{"formula": "ScBr3", "sg": "R-3", "xc": "r2SCAN+rVV10", "unit cell volume (hexagonal axes, 24 atoms) [Å³]": 720.2}
{"formula": "SbTiO₃", "sg": "No. 160", "xc": "r2SCAN", "unit cell volume (hexagonal axes) [Å³]": 205.4, "number of atoms in the cell": 15}
{"formula": "Rb₂LiFeF₆", "sg": "No. 123", "xc": "r2SCAN+U", "unit cell volume [Å³]": 141.7, "number of atoms in the cell": 10}
{"formula": "ZnY₂Pd₃", "sg": "No. 123", "xc": "LDA", "unit cell volume [Å³]": 107.0, "number of formula units Z": 1}
{"formula": "TiNbMoP₃", "sg": "No. 146", "xc": "PET-MAD-S 1.6 (machine-learned potential)", "unit cell volume (hexagonal axes) [Å³]": 271.0, "number of formula units Z": 3}
{"formula": "AgCd₂SbSe₄", "sg": "No. 8", "xc": "PBEsol", "unit cell volume (Z = 2) [Å³]": 435.1, "volume per atom [Å³]": 27.20}
{"formula": "K₂AgInCl₆", "sg": "No. 225", "xc": "PET-OMAD-S (machine-learned potential)", "unit cell volume [Å³]": 1082, "number of atoms in the cell": 40}
{"formula": "MnO", "sg": "No. 119", "xc": "r2SCAN+U", "unit cell volume (4 atoms) [Å³]": 52.80}
{"formula": "marcasite-type RuSb₂", "xc": "r2SCAN", "unit cell volume [Å³]": 128.9, "number of atoms in the cell": 6}
{"formula": "SnPbTi₂O₆", "sg": "No. 38", "xc": "PBEsol", "unit cell volume (20 atoms) [Å³]": 247.9, "volume per atom [Å³]": 12.40}
{"formula": "CsAu₂F₃", "sg": "No. 71", "xc": "LDA", "unit cell volume [Å³]": 222.3, "number of atoms in the cell": 12}
{"formula": "Sc₂IrCu", "sg": "No. 225", "xc": "LAK", "unit cell volume (Z = 4) [Å³]": 277.8}
{"formula": "V", "sg": "Im-3m", "xc": "PBEsol", "unit cell volume (2 atoms) [Å³]": 26.14, "volume per atom [Å³]": 13.07}
{"formula": "Rb₈SnGeS₈", "sg": "No. 216", "xc": "PBEsol", "unit cell volume (72 atoms) [Å³]": 2324}
{"formula": "macedonite (PbTiO₃)", "xc": "r2SCAN", "unit cell volume (Z = 1) [Å³]": 65.26, "volume per atom [Å³]": 13.05}
{"formula": "MnPdNi₄", "sg": "No. 216", "xc": "MACE-MPA-0 (machine-learned potential)", "unit cell volume [Å³]": 302.0, "number of formula units Z": 4}